First-principles data

crystal, symmetry, theory, remark, energy given off on taking up solid S by the RPA [eV per S atom]
YCu2P2, P-3m1, "the RPA on a reaction (on r²SCAN's orbitals, with some energies from r²SCAN)", with the correction of another form of a product, 1.73